DFT results

Formula; Space group; Method; Result
BiMgO(AsO4); P-1, triclinic; r²SCAN; highest longitudinal-optic (LO) polar mode frequency 899 1/cm
LiCuPaTe3; Cmcm, orthorhombic; r2SCAN+rVV10; net spin moment 0.00 μB per atom
BaAgCdCl6; C2, monoclinic; r2SCAN+rVV10; "EFG tensor eigenvalue Vzz for Ag -9.48 ×10²¹ V/m²; asymmetry parameter of the electric field gradient at Ag 0.01; EFG tensor eigenvalue Vzz for Ba -3.69 ×10²¹ V/m²; asymmetry parameter of the electric field gradient at Ba 0.05; Ba quadrupolar coupling constant CQ (absolute value) 21.0 MHz; highest Ba NQR frequency 10.5 MHz"
Ga5AlN2P4; P3m1, trigonal; PET-OMat-S (machine-learned potential); "G_Hill 50.07 GPa; E_Hill 126.3 GPa; stiffness matrix element C11 150.8 GPa; stiffness matrix element C12 53.94 GPa; stiffness matrix element C13 46.55 GPa; stiffness matrix element C33 201.7 GPa"